r²SCAN+rVV10 run on monoclinic C16H8F3I3N2 [Pc] finished: cell volume per atom = 13.4 A^3/atom
DFT-r2SCAN run on tetragonal In3TlSe4 [I422] finished: cell volume per atom = 28.6 A^3/atom
r²SCAN+rVV10 run on orthorhombic InAgTeS [I2_12_12_1] finished: cell volume per atom = 28.4 A^3/atom
PET-MAD-S 1.6 (machine-learned potential) run on half-Heusler PtTiGe [F-43m] finished: cell volume per atom = 17.5 A^3/atom
DFT-r2SCAN run on tetragonal La2SrSi2 [P4/mbm] finished: cell volume per atom = 29.1 A^3/atom
DFT-r2SCAN run on tetragonal ZnRh5Mg2B2 [P4/mbm] finished: cell volume per atom = 12.7 A^3/atom
r²SCAN+rVV10 run on rhombohedral YCs2Sb4O12F [R-3] finished: cell volume per atom = 16.7 A^3/atom
DFT-r2SCAN run on hexagonal Al2Zn3Pd3 [P-62m] finished: cell volume per atom = 14.6 A^3/atom